{"compound": "Co2Al2SnSi", "space_group": "Imma", "method": "hybrid DFT (HSE06)", "unit-cell volume [Å³]": 359.4, "number of atoms in the cell": 24}
{"compound": "AlAuHg₂S₄", "space_group": "I-42m, No. 121", "method": "DFT (r2SCAN)", "cell volume V (Z = 2) [Å³]": 372.8}
{"compound": "In₅P₂As₃", "space_group": "Imm2, No. 44", "method": "PET-MAD-S 1.6 (machine-learned potential)", "unit cell volume [Å³]": 545.9, "number of formula units Z": 2, "volume per atom [Å³]": 27.30}
{"compound": "ZnMg₅S₂Se₂Te₂", "space_group": "P1, No. 1", "method": "DFT (r2SCAN)", "unit cell volume (Z = 1) [Å³]": 318.6}
{"compound": "double perovskite ScBa₂SbO₆", "method": "DFT (r2SCAN)", "unit cell volume (40 atoms) [Å³]": 557.1, "volume per atom [Å³]": 13.93}
{"compound": "C14 Al₂Zr", "space_group": "P6₃/mmc, No. 194", "method": "PET-MAD (a learned potential that was trained on r²SCAN), at its own relaxed structure and not DFT's", "unit-cell volume [Å³]": 209.2, "number of formula units Z": 4, "volume per atom [Å³]": 17.43}
{"compound": "Pb₄S₃Te", "space_group": "C2/m, No. 12", "method": "PET-MAD-S 1.6 (machine-learned potential)", "cell volume V [Å³]": 459.3, "number of formula units Z": 2, "volume per atom [Å³]": 28.71}
{"compound": "Nb₂Li₄TlKS₈", "space_group": "Pm, No. 6", "method": "hybrid DFT (HSE06)", "unit-cell volume (16 atoms) [Å³]": 470.1}
{"compound": "CdRe₃Ge₂", "space_group": "P6/mmm, No. 191", "method": "r²SCAN+rVV10", "cell volume (Z = 1) [Å³]": 106.3}
{"compound": "As₂TeSe₂", "space_group": "P2₁/c, No. 14", "method": "r²SCAN+rVV10", "unit cell volume (Z = 4) [Å³]": 552.8}
{"compound": "Mg5HgSe5Te", "space_group": "P3m1", "method": "PET-OMat-S (machine-learned potential)", "unit cell volume [Å³]": 345.3, "number of atoms in the cell": 12}
{"compound": "Ti3V3Al2C4", "space_group": "P3m1", "method": "DFT (PBE)", "cell volume V (Z = 1) [Å³]": 142.3}
{"compound": "CdMnPtO6", "space_group": "P-31c", "method": "DFT (r2SCAN)", "conventional cell volume [Å³]": 209.3, "number of atoms in the cell": 18}
{"compound": "Cd₂MgSSe₂", "space_group": "Cmc2₁, No. 36", "method": "DFT (PBEsol)", "unit cell volume [Å³]": 628.4, "number of atoms in the cell": 24, "volume per atom [Å³]": 26.18}
{"compound": "RhYLi₂O₄", "space_group": "P2/m, No. 10", "method": "SevenNet-l3i5 (machine-learned potential)", "volume of the conventional unit cell (Z = 1) [Å³]": 87.55, "volume per atom [Å³]": 10.94}
{"compound": "MnCaTe₂O₈", "space_group": "C2/m, No. 12", "method": "hybrid DFT (HSE06)", "unit-cell volume (24 atoms) [Å³]": 339.1}